| crystal | symmetry | functional | result |
|---|---|---|---|
| orthorhombic Sc₂ZrCo | No. 63 | r2SCAN | unscreened Drude ħω_p 2.79 eV; lowest principal unscreened plasma frequency 1.47 eV; energy of the lowest plasmon mode 14.74 eV; α_s (opaque sample) 43 %; visible light transmission (VLT) through a 10 nm film 22 %; width of the energy range where the principal components of Re ε differ in sign 0.00 eV |
| orthorhombic BaLaZn₁₀ | No. 47 | r2SCAN | unscreened Drude ħω_p 4.48 eV; lowest principal unscreened plasma frequency 3.89 eV; energy of the lowest plasmon mode 11.27 eV; plasmonic figure of merit −ε′/ε″ at 633 nm 0.07; α_s (opaque sample) 35 %; visible light transmission (VLT) through a 10 nm film 15 % |